Computed values

## tetragonal NbWPd (#129)
r2SCAN results
real relative permittivity (n² − k²) at 633 nm: 11
ε″(633 nm): 34

## orthorhombic LaSc$_{3}$O$_{6}$ (#44), (010)-plane biaxial strain: +0.5%
PBEsol results
harmonic mean of the directional hole effective masses: 1.068 m0
energy relative to the unstrained structure: 0.536 meV atom⁻¹
average in-plane normal stress (+ tensile, − compressive): 1.644 GPa

## orthorhombic Ni$_{2}$Bi (#62)
r2SCAN+rVV10 results
cell volume per atom: 15.2 Å³/atom

## monoclinic LiNi$_{3}$O$_{4}$ (#12)
r2SCAN+U results
remark: without scattering by spins
lattice thermal conductivity along the a axis at 300 K from the Boltzmann transport equation with r2SCAN+U: 9.90 W/m·K
b-axis κ$_{L}$ at 300 K from the phonon BTE with r2SCAN+U: 11.04 W/m·K
κ$_{ph}$ ∥ c (300 K, BTE, r2SCAN with Hubbard U): 11.85 W/m·K
phonon thermal conductivity κ$_{ph}$ in the direction where it is highest, from the Boltzmann equation with r2SCAN+U at 300 K: 12.12 W/m·K
average lattice thermal conductivity of the isotopically pure crystal at 300 K (BTE, r2SCAN+U): 10.98 W/m·K

## Rb7NaSi8 (Pa-3)
r2SCAN results
cell volume per atom: 34.9 Å³/atom

## monoclinic Ca$_{11}$Al$_{14}$O$_{32}$ (#5), $\mathrm{Al_{Ca}}$ center, Wyck. 4c, x/a = 0.13, y/b = 0.36, z/c = 0.39
r2SCAN with HSE06 band edges results
remark: further charges may be stable
number of unpaired electrons per defect of charge +1: 0.00
number of unpaired electrons per defect of charge 0: 1

## HfNiPtZn (I-4m2)
r2SCAN results
calculated E$_{g}$^SOC: 0.00 eV

## CN, (010) film, approximately 11 Å thick, with Si on the outermost C sites
r2SCAN results
DOS near E$_{F}$ (about ±0.2 eV): 0.189 states/eV per atom

## orthorhombic Ca$_{2}$MgSbAs (#36)
r2SCAN+rVV10 shifted to the HSE06 gap results
calculated onset–gap separation (E$_{onset}$ − E$_{gap}$): 0.16 eV
direct-transition absorption onset at α = 10 × 10⁴ cm⁻¹: 2.71 eV
direct contribution to the absorption coefficient at 589 nm: 3.0 per μm
limiting efficiency of a 0.5-micrometre-thick solar cell based on the direct absorption spectrum: 22.8 %

## monoclinic CaAgNiF$_{6}$ (#15)
r2SCAN+U results
E_above_hull: 90 meV atom⁻¹
mass density: 4.36 g/cm^3

## hexagonal VMnGaC (#187)
PBEsol results
lattice parameter a: 2.891 angstrom
unit-cell parameter c: 12.35 angstrom
mass density: 6.971 g/cm^3
mean nearest-neighbour distance: 2.125 angstrom

## orthorhombic SrRu$_{2}$Te$_{5}$ (#31)
r2SCAN results
cell volume per atom: 26.8 Å³/atom

## cubic Sc$_{6}$Ni$_{12}$Pt$_{4}$Si$_{7}$ (#216)
r2SCAN results
net magnetization: 0.00 μB/atom

## interface between CaMg$_{2}$ and AlN(10-10)
r2SCAN with HSE06 band edges results
remark: this method failed its lab check
n-type Schottky barrier: 2.42 eV
p-type Schottky barrier: 3.19 eV

## tetragonal YAlSi (#109)
r2SCAN results
mean Bader atomic volume of yttrium: 16.6 Å3
mean Bader atomic volume of aluminum: 12.3 Å3
mean Bader atomic volume of silicon: 31.9 Å3

## triclinic Nd$_{4}$PdO$_{7}$ (#2)
r2SCAN results
remark: 4f levels left out
E_above_hull: 4 meV atom⁻¹
mass density: 7.32 g/cm^3